Calculated properties

1. KYF4 (space group P4/mmm): r2SCAN+rVV10 density 3.78 g/cm³, energy above competing phases 33 meV/atom, cohesive energy 5.51 eV/atom [experimental value: KYF4 (trigonal, P31): density 3.49 g/cm³ (300 K)]
2. Mn2FeGe (space group I4/mmm): r²SCAN density 7.62 g/cm³, energy above competing phases 63 meV/atom, cohesive energy 3.83 eV/atom, states at Fermi level 0.34 per eV per atom